DFT results

According to PBEsol, IrZr6Sb2 [P-62m, No. 189] has a conventional cell volume (9 atoms) of 191.0 Å³.